First-principles data

Crystal, Space group, Case, Theory, DFT-RPBE adsorption energy E_ad of molecularly adsorbed N₂ [eV]
GaNi₃Zr₂, "P6₃/mmc, no. 194", (101̄2)-oriented surface, RPBE, -0.68